DFT results

Ca2Ni2Sn3 (space group C2/m) by r²SCAN -> wavelength at the reflectance minimum 440 nm, dip reflectivity R_dip 43 %
orthorhombic Ca2CuN (space group Cmcm) by r²SCAN -> wavelength at the reflectance minimum 540 nm, dip reflectivity R_dip 39 %
tetragonal WFeRu2 (space group P4/mmm) by r²SCAN -> wavelength at the reflectance minimum 480 nm, dip reflectivity R_dip 62 %
cubic Ti3SnB (space group Pm-3m) by r²SCAN -> wavelength at the reflectance minimum 560 nm, dip reflectivity R_dip 44 %
HfZrTa4 (space group F-43m) by r²SCAN -> wavelength at the reflectance minimum 670 nm, dip reflectivity R_dip 52 %
Sc3Pt2Zn (space group P-3m1) by r²SCAN -> wavelength at the reflectance minimum 440 nm, dip reflectivity R_dip 26 %
trigonal Zn4GaAl7 (space group P-3m1) by r²SCAN -> wavelength at the reflectance minimum 670 nm, dip reflectivity R_dip 84 %
tetragonal LuCoGa5 (space group P4/mmm) by r²SCAN -> wavelength at the reflectance minimum 610 nm, dip reflectivity R_dip 51 %
cubic Pd3VSe4 (space group P-43m) by r2SCAN+rVV10 -> wavelength at the reflectance minimum 530 nm, dip reflectivity R_dip 22 %
cubic ZrCu4Ag (space group F-43m) by r²SCAN -> wavelength at the reflectance minimum 510 nm, dip reflectivity R_dip 48 %
tetragonal V2WRu (space group P4/mmm) by r²SCAN -> wavelength at the reflectance minimum 400 nm, dip reflectivity R_dip 57 %
tetragonal Ba2SrCu2 (space group P4/mbm) by r²SCAN -> wavelength at the reflectance minimum 430 nm, dip reflectivity R_dip 43 %